Calculated properties

Calculations on a film of Ta(110) [Im-3m] on BeO(11-20) [P63mc] with r²SCAN+rVV10 with HSE06 band edges (remark: this method failed a lab check: a barrier's change between two metals on one substrate) yield a barrier height ΦBn of 4.53 eV and a barrier height ΦBp of 5.06 eV.
With HSE, we obtain for BaGe2Sn3 in P6/mmm a computed VBM–CBM gap of 0.00 eV.
With r²SCAN+SOC, we obtain for holes in RbVO2(IO3)2 in P-1 (remark: The holes are so heavy that they may hop rather than move in bands, which the calculation assumes) a thermopower at 900 K for a doping level of 1e+18 cm⁻³ of 808 μV K⁻¹, a thermopower at 900 K for a doping level of 1e+19 cm⁻³ of 610 μV K⁻¹, a thermopower at 900 K for a doping level of 1e+20 cm⁻³ of 412 μV K⁻¹ and a thermopower at 900 K for a doping level of 1e+21 cm⁻³ of 217 μV K⁻¹.
With LDA, we obtain for a substitutional Mo atom in germanium in P-3m1, #164 (1/36 substitution) (remark: doubtful: it includes the strain energy of another functional's geometry) a ΔE_sub of 3.25 eV.
Calculations on Ba4SnGe in C2/c, #15 with HSE yield a computed VBM–CBM gap of 0.00 eV.
Calculations on La4AuGeO in Cmcm, #63 with r²SCAN yield a worst-axis resistivity scaling figure of merit ρ0 × λ of 44.4 ×10⁻¹⁶ Ω m².
With r²SCAN with HSE06 band edges, we obtain for Y on Ge's site in Y3CuGeS7 in P63 (remark: further charges may be stable) a (0/-) acceptor level above the valence band of 0.40 eV and a (0/-) acceptor level below the conduction band of 2.46 eV.
Calculations on Bi4CdS7 in Cm, #8 with r²SCAN+rVV10 shifted to the HSE06 gap yield a n(589 nm) nearly ⊥ ab of 3.83, a refractive index at 589 nm in a direction 7° from the a axis of 4.13 and a refractive index along the b axis at 589 nm of 4.54.
With r²SCAN, we obtain for the (010) surface of Ga3AlO6 in P-1 an E_surf of 0.75 J m⁻².
With MACE-MPA-0 (machine-learned potential), we obtain for Hf2NbAl in P4/mmm, #123 a lowest q = 0 optical phonon frequency ν_opt (minus sign if imaginary) of 91.59 cm-1.
With r²SCAN, we obtain for the (211) surface of Ca2Ta2O7 in Fd-3m an E_surf of 1.95 J m⁻².
Calculations on NaAlTe2 in C2 with r²SCAN yield a crystal density of 3.34 g/cm^3, a ΔE vs. competing phases of 51 meV/atom and an E_coh of 3.09 eV atom⁻¹.
Calculations on TiPd3Au2 in Cmmm, #65 with PET-OMat-S (machine-learned potential) yield a volume of 16.0 Å³ per atom.
Calculations on La2Ge3Si in Pmm2, #25 with r²SCAN yield a Ge 4p orbital occupancy per atom of 2.7, an EF-referenced center of mass of the occupied Ge 4p partial DOS of -3.31 eV, a Si 3p orbital occupancy per atom of 2.7 and an EF-referenced center of mass of the occupied Si 3p partial DOS of -3.55 eV.
With r²SCAN+U, we obtain for CsMo3O9 in C2/m, #12 an electron effective mass m* of 1.40 m_e.
Calculations on Rh5Cu3 in Cmmm, #65 (in the Pt5Cu3 lattice) with MACE-MPA-0 (machine-learned potential) yield a GH of 63.39 GPa, a Young's modulus E in the Hill approximation of 164.1 GPa, a Voigt-Reuss-Hill Poisson ratio ν_VRH of 0.294, a polycrystalline longitudinal elastic wave velocity vl of 4.613 km s⁻¹, a S-wave velocity of the polycrystalline material of 2.490 km s⁻¹ and an elastic Debye temperature θD of 340.8 K.
With r²SCAN+rVV10, we obtain for Ag2ScAlSe4 in Pmn21, #31 an incompressibility of 47 GPa.
Calculations on glassy Si46Te31S23 with r²SCAN+rVV10 (remark: a learned potential made the glass; this method failed its lab check; its conductivities tend to be low) yield a κ at 300 K in the Allen-Feldman model of 0.174 W/(m·K) and a thermal diffusivity coefficient at 300 K of 0.142 mm²/s.
Calculations on CaVTeO6 in P-31c, #163 with r²SCAN yield an electron effective mass m* of 5.10 m_e.
Calculations on Ag2Mn3V3O12 in C2/c with r²SCAN+U yield a shear modulus G of 28.4 GPa, an E-modulus of 78.0 GPa, a Poisson ratio of 0.38, a crystal density of 4.87 g/cm^3, a bulk modulus under hydrostatic loading of 99.6 GPa and a Ranganathan–Ostoja-Starzewski anisotropy index of 0.81.
Calculations on La2Ni9In in Cmmm with r²SCAN yield an EFG tensor eigenvalue Vzz for La of 8.85 ×10²¹ V/m², a η of the EFG at La of 0.10, a La NQCC (absolute value) of 44.1 MHz, a highest La NQR frequency of 9.44 MHz, an EFG tensor eigenvalue Vzz for In of -15.2 ×10²¹ V/m² and a η of the EFG at In of 0.67.
With GGA-PBEsol, we obtain for Sc3LiAl2 in P4/mmm, #123 a lowest q = 0 optical phonon frequency ν_opt (minus sign if imaginary) of 108.1 cm-1.
Calculations on N on O's site next to a vacancy of Al in alpha-Al2O3 in R-3c with PBE0 (remark: N_O–v_Al can rearrange into a lower defect; v_Al can rearrange into a lower defect) yield a binding energy of the complex (N_O^0 + V_Al^0 -> (N_O-V_Al)^0, > 0 is attractive) of 3.70 eV, a binding energy of the complex (N_O^0 + V_Al^- -> (N_O-V_Al)^-, > 0 is attractive) of 2.71 eV and a binding energy of the complex (N_O^0 + V_Al^3- -> (N_O-V_Al)^3-, > 0 is attractive) of 0.20 eV.
With HSE, we obtain for CdZn3S3Te in P3m1, #156 an a of 4.044 Å, a cell parameter along the c axis of 13.28 Å, a crystal density of 4.699 g/cm^3, an average nearest-neighbor distance of 2.416 Å, a shortest S–X distance (X in the first shell) of 2.331 Å and a longest S bond length in the first coordination shell of 2.547 Å.